Q: What does r²SCAN give for RhTi$_6$S$_{12}$ (C2/m, No. 12)?
A: The L* value is 66, the a* value is 3, the CIELAB b* (+ yellow, − blue) is 1 and the CIELAB chroma C* is 3.

Task: estimate the HSE06 result for LiAlSbS4 (Imma).
Answer: calculated VBM–CBM gap 0.00 eV